Calculated properties

crystal	space group	theory	V/N [Å^3/atom]
Mg₂Ag₈Sn	C2/m	r2SCAN	18